We ran r²SCAN on K1 Se8 Ti5 (C2/m) and found that its d<sub>NN</sub>(Ti–Se) is 2.51 Å and its d<sub>NN</sub>(K–Se) is 3.48 Å. We ran r²SCAN on the 3d core orbital of tellurium in O7 S1 Te2 (Pmn2<sub>1</sub>) (reference: NiTe2, in space group 164) and found that its E<sub>B</sub> referred to the valence-band maximum (VBM) is 575.50 eV, its XPS chemical shift is 2.88 eV, its core-level shift in the initial-state approximation is 0.78 eV and its final-state relaxation component of ΔBE is 2.10 eV. We ran HSE06 on MnTiV2O6 (P1) and found that its max. abs. magnetic moment per Mn atom (within atomic spheres) is 4.09 μ_B and its max. abs. magnetic moment per V atom (within atomic spheres) is 1.54 μ_B. We ran r²SCAN+rVV10 on S3 Se1 Sn4 (Pmn2<sub>1</sub>) and found that its mean atoms-in-molecules (AIM) basin volume for Sn is 26.0 Å^3, its mean atoms-in-molecules (AIM) basin volume for Se is 29.8 Å^3 and its mean atoms-in-molecules (AIM) basin volume for S is 26.9 Å^3. When Ga<sub>3</sub>Zr deposited on a-SiO<sub>2</sub> is calculated with r²SCAN (remark: a learned potential made the glass), the effective work function is 4.17 eV, the vacuum WF of the gate electrode with the dielectric removed is 4.35 eV and the work of separation W<sub>sep</sub> without relaxation is 0.144 J m-2. We ran r²SCAN+SOC on O2 Pd1 Rb2 (Immm) and found that its r2SCAN gap with SOC is 1.53 eV. When Pt2 Y1 Zn5 (Immm) is calculated with r²SCAN, the plasma energy is 5.10 eV, the square root of the mean-square Fermi velocity is 7.03 ×10⁵ m/s, the ρλ is 13.9 ×10⁻¹⁶ Ω m², the minimum plasma energy ħω_p is 4.40 eV, the max. plasma freq. is 5.69 eV and the ρλ product along the best axis is 11.3 ×10⁻¹⁶ Ω m². We ran r²SCAN on Ca1 O7 Sn2 Zr1 (C2) and found that its enthalpy of formation is -2.51 eV per atom.